{"formula": "ZnCd4S2Se3", "sg": "R3m", "xc": "PET-MAD-S 1.6 (machine-learned potential)", "remark": "without LO-TO splitting", "ω_max(Γ) [cm⁻¹]": 294}
{"formula": "GaB4As3PSb", "sg": "P1", "case": "-2.4% uniaxial strain along [100], other dimensions held", "xc": "r2SCAN meta-GGA", "remark": "without LO-TO splitting", "ω_max(Γ) [cm⁻¹]": 714}
{"formula": "CoAg2Al2", "sg": "I4mm", "xc": "PET-OMat-S (machine-learned potential)", "remark": "without LO-TO splitting", "ω_max(Γ) [cm⁻¹]": 305}
{"formula": "AgBi2CuO2S2", "sg": "P-4m2", "xc": "r2SCAN meta-GGA", "remark": "has imaginary modes; without LO-TO splitting", "ω_max(Γ) [cm⁻¹]": 443}
{"formula": "CaMnF6", "sg": "R-3", "case": "-4.5% uniaxial strain along [0001]", "xc": "r2SCAN meta-GGA", "remark": "without LO-TO splitting", "ω_max(Γ) [cm⁻¹]": 637}
{"formula": "BeSiP2", "sg": "Pca2_1", "xc": "r2SCAN meta-GGA", "remark": "without LO-TO splitting", "ω_max(Γ) [cm⁻¹]": 600}
{"formula": "Ni2AgSb", "sg": "Fm-3m", "xc": "DFT (PBEsol)", "remark": "without LO-TO splitting", "ω_max(Γ) [cm⁻¹]": 197}
{"formula": "TaNbAs4", "sg": "Cm", "case": "-1.5% uniaxial strain along [001]", "xc": "MACE-MPA-0 (machine-learned potential)", "remark": "without LO-TO splitting", "ω_max(Γ) [cm⁻¹]": 262}
{"formula": "Ti6RhPd", "sg": "Pm-3", "xc": "DFT (PBEsol)", "remark": "without LO-TO splitting", "ω_max(Γ) [cm⁻¹]": 300}
{"formula": "Fe2Ir2Co2GaSi", "sg": "P-4m2", "xc": "DFT (PBEsol)", "remark": "without LO-TO splitting", "ω_max(Γ) [cm⁻¹]": 330}
{"formula": "LiScNiSi", "sg": "F-43m", "case": "+2.4% biaxial strain in the (001) plane", "xc": "DFT (PBEsol)", "remark": "without LO-TO splitting", "ω_max(Γ) [cm⁻¹]": 451}
{"formula": "Rb3H3P2O8", "sg": "C2/m", "xc": "r2SCAN meta-GGA", "remark": "has imaginary modes; without LO-TO splitting", "ω_max(Γ) [cm⁻¹]": 1504}